At the DFT-r2SCAN level, monoclinic CoFe₆ (No. 12) shows an average Bader charge of Fe of 0.04 e and an average Bader charge of Co of -0.26 e. According to r²SCAN+rVV10, rhombohedral IrLa₂S (No. 166) has an average Bader charge of La of 1.58 e, an average Bader charge of Ir of -1.75 e and an average Bader charge of S of -1.40 e. At the DFT-r2SCAN level, rhombohedral CuRh₂Y₄ (No. 166) shows an average Bader charge of Y of 1.50 e, an average Bader charge of Rh of -2.42 e and an average Bader charge of Cu of -1.17 e. At the DFT-r2SCAN level, tetragonal Ru₂MnV (No. 123) shows an average Bader charge of V of 1.16 e, an average Bader charge of Mn of 0.66 e and an average Bader charge of Ru of -0.91 e.